Simulation summary

Task: estimate the r2SCAN result for Mn$_2$Pd$_4$InSb (P4/mmm).
Answer: magnetic moment 8.84 μB/formula unit

Task: estimate the HSE06 result for Ag$_2$RuNbO$_6$ (C2).
Answer: magnetic moment 0.00 μB/formula unit

Q: What does r2SCAN give for Mg$_3$In$_{36}$CrN$_{40}$ (Pm)?
A: The magnetic moment is 0.00 μB/formula unit.

Q: What does GAM give for MnIr4Ge6 (I-42m) (remark: not the ground state)?
A: The magnetic moment is 4.8 μB/formula unit.

Task: estimate the r²SCAN+rVV10 result for BeHBr (P2$_1$/c).
Answer: magnetic moment 0.00 μB/formula unit

Task: estimate the r2SCAN result for NdCr$_2$B$_6$ (Immm) (remark: 4f moments left out).
Answer: magnetic moment 0.00 μB/formula unit

Q: What does PBE give for strontium indate (Fd$\bar{3}$m)?
A: The magnetic moment is 0.00 μB/formula unit.

Task: estimate the HSE06 result for KCa$_7$V$_8$O$_{16}$ (C2).
Answer: magnetic moment 5.00 μB/formula unit